Computed values

formula & space group & case & theory & remark & result \\
\hline
Pb6SSe5 & C2/m & +0.5% biaxial strain in the (100) plane & PBEsol & - & volume 28 Å³/atom \\
Ca$_{3}$Ga$_{9}$Ge$_{2}$ & Immm & - & r²SCAN & - & plasma frequency 4.68 eV; rms Fermi velocity 7.21 ×10⁵ m/s; resistivity times mean free path 17.7 ×10⁻¹⁶ Ω m²; lowest plasma frequency 4.55 eV; highest plasma frequency 4.76 eV; resistivity times mean free path along best axis 17.2 ×10⁻¹⁶ Ω m² \\
ScAlWO$_{6}$ & P$\bar{3}$1c & - & r2SCAN + SOC & - & valence spin splitting 0.00 meV; valence spin splitting coefficient α 0.00 eV Å; conduction spin splitting 0.00 meV; conduction spin splitting coefficient α 0.00 eV Å \\
MnCl2F & C2/m & - & r2SCAN+U & - & mean spins with what they induce (Mn) 4 μB \\
wurtzite GaN & P6$_{3}$mc & $\mathrm{Li_{Ga}}$–$\mathrm{Cd_{Ga}}$ & HSE06 & the host may rearrange around Cd_Ga–Li_Ga(0) & binding energy (positive if they attract) (between neutral defects) 1.05 eV \\
Li$_{2}$YNpS$_{4}$ & P2/m & - & r²SCAN & - & sizes of spin moments (with spin-orbit coupling, Np) 3.46 μB \\
2H-AlN & - & $\mathrm{H_{i}}$–$\mathrm{Sc_{Al}}$ & r²SCAN & - & transition level above valence band (+1/-1) 2.59 eV \\
Ca3In2P4 & Pnnm & - & r²SCAN & - & formation energy -1.0 eV/atom \\
ScAlN2 & Pna21 & - & r²SCAN & without LO-TO splitting & highest zone-center phonon 745 cm-1 \\
Ag$_{3}$Bi$_{3}$GeS$_{8}$ & R$\bar{3}$m & - & r²SCAN & - & electron effective mass 0.81 m_e \\
Tl$_{2}$Ga$_{3}$P$_{3}$S$_{3}$ & Pm & - & r2SCAN+SOC & - & formation energy -0.4 eV/atom \\
Sc2TeSe3 & P1 & -1.5% biaxial strain in the (010) plane & r²SCAN & - & lowest optical phonon at the zone centre (negative if imaginary) 52.75 cm⁻¹ \\
4H-NbSe$_{2}$ & P$\bar{6}$m2 & $\mathrm{Cd_{Nb}}$ defect (site 3 of 3), 1 in 12 & r2SCAN+D3(BJ) & - & lattice constant a 3.491 Å; lattice constant c 25.36 Å; mean distance from the doped site to its 6 nearest neighbours 2.810 Å; change in volume per atom 1.871 % \\
ZrTeS4 & P2/m & sheet, 3 layers & r2SCAN+rVV10 & - & cleavage energy 0.3 J/m2 \\
Sc2Pt3In & P-3m1 & - & r²SCAN & - & volume 18 Å³/atom \\
SnVMoS$_{6}$ & P3m1 & at 4 GPa & rev-vdW-DF2 & - & change in volume -7.644 % \\
Ba3Zn8In3 & Immm & - & r²SCAN & - & nearest neighbours (Zn–Zn) 2.67 Å; nearest neighbours (Zn–In) 2.81 Å; nearest neighbours (In–In) 3.15 Å; nearest neighbours (Ba–Zn) 3.35 Å \\
L12 Ni$_{3}$Sn & Pm$\bar{3}$m & temperature: 300 & r²SCAN & - & share of the heat-carrying phonons' scattering that is by four-phonon collisions at 300 K by the Boltzmann equation in r2SCAN 11.0 %; free path beyond which half of the heat is carried at 300 K by the Boltzmann equation in r2SCAN 12.6 nm \\
BeCd$_{3}$S$_{4}$ & I$\bar{4}$2m & - & PET-OMAD-S (machine-learned potential) & - & lowest optical phonon at the zone centre (negative if imaginary) 64.36 cm⁻¹; mean lattice thermal conductivity at 300 K 7.650 W/(m K); lattice thermal conductivity across the c axis at 300 K 7.940 W/(m K); lattice thermal conductivity along the c axis at 300 K 7.069 W/(m K); mean lattice thermal conductivity at 300 K with a single isotope of each element 7.888 W/(m K) \\
VMo4Si3 & I4/mcm & - & r2SCAN, from the optical spectrum & - & plasma energy of the free electrons 3.08 eV \\
SrCuGe$_{3}$ & I4mm & - & PET-OMat-S (machine-learned potential) & - & bulk modulus 62 GPa \\
PrZn3WN5 & P63mc & - & r²SCAN & 4f levels left out & calculated least direct gap 2.20 eV \\
Cu$_{2}$CdGeTe$_{2}$S$_{2}$ & Fmm2 & - & r2SCAN + SOC & The undoped crystal's own electrons and holes change the coefficient by 10 μV/K or more up to 10¹⁸ per cm³ at 300 K, up to 10¹⁹ at 600 K and up to 10²⁰ at 900 K, and the second set's often at heavier doping and lower temperature too. Those values, of which some even have their sign reversed, hang on the gap, and on giving electrons and holes the same relaxation time. r2SCAN usually makes a gap too narrow. HSE06 gives these bands a gap of 0.72 eV & undoped conductivity over relaxation time (300 K) 0.024 ×10¹⁸ per Ω m s; undoped conductivity over relaxation time (600 K) 0.57 ×10¹⁸ per Ω m s; undoped conductivity over relaxation time (900 K) 2.2 ×10¹⁸ per Ω m s \\
VPd$_{2}$Cu & P4/mmm & - & r2SCAN+rVV10 & - & calculated band gap 0.0 eV \\